optB86b-vdW predicts that AlCl2F (No. 71) has a calculated E_g^dir of 5.31 eV.
HSE06 gives BaMgSnS4 (I-4) a calculated E_g^dir of 3.85 eV.